Within r2SCAN+rVV10 with HSE06 band edges, monolayer SnS stacked on monolayer ZrNCl (remark: unreliable, as it has next to no gap) is found to have a CBO (top layer relative to the bottom layer) of 1.58 eV.
Cd4OS3 in Pmn21 was studied in r2SCAN+SOC (remark: The undoped crystal's own electrons and holes change the coefficient by 10 μV/K or more up to 10¹⁸ per cm³ at 900 K, and the second set's often at heavier doping and lower temperature too. Those values hang on the gap, and on giving electrons and holes the same relaxation time. r2SCAN usually makes a gap too narrow. HSE06 gives these bands a gap of 1.77 eV), where its undoped electrical conductivity over relaxation time at 600 K equals 8.7e-05 ×10¹⁸ per Ω m s and its undoped electrical conductivity over relaxation time at 900 K equals 0.0067 ×10¹⁸ per Ω m s.